At the r2SCAN level, rock-salt VC (Fm-3m) shows a total magnetic moment of 0.00 μB per formula unit.
According to LDA, tetragonal MgMnSe₂ (P4/mmm, No. 123) (remark: not the ground state) has a total magnetic moment per formula unit of 4.33 μB.
At the r2SCAN+U level, K2FePu3O12 (C2/m) shows a total spin moment per formula unit of 10.00 μB.
At the r2SCAN level, monoclinic Al₂LaV (C2/m, No. 12) shows a total magnetic moment of 0.19 μB per formula unit.